Calculated properties

Na2SrPuO4 (P2/m) by r²SCAN -> volume 15.0 Å³ per atom
C4F6 (R-3m, #166), under 3 GPa pressure by HSE06+D3 (remark: doubtful) -> me* 4.14 m₀
KAg2MnCl6 (P1) by r2SCAN+U+rVV10 -> minimum manganese–chlorine bond distance d_min 2.51 Å, minimum silver–chlorine bond distance d_min 2.53 Å, minimum potassium–chlorine bond distance d_min 2.98 Å
BaAu2Ge2 (barium gold germanide) (I4/mmm, #139) by r²SCAN -> volume-normalized absorption cross section of a small nanosphere in water (400–700 nm) 22 μm²/μm³, volume-normalized absorption cross section of a small nanosphere in water (700–1350 nm) 5.8 μm²/μm³
InAlS2Se (Cmc21), sheet, 1 layer by r2SCAN+D3(BJ) -> E_vac − E_CBM 4.44 eV
TlLaCu2F8 (I422) by HSE -> computed band gap 3.99 eV
Rb2CrH5 (rubidium chromium hydride) (P4/mmm, #123) by r²SCAN -> shear modulus G 14.2 GPa, Young's modulus E 34.7 GPa, negative ratio of transverse to axial strain 0.22, density 2.62 g/cm3, bulk modulus 19.9 GPa, AU 1.0
Pb3Te4 (lead telluride) (R-3m, #166) by LDA -> lowest zone-centre optic mode frequency (negative when imaginary) 17.46 cm-1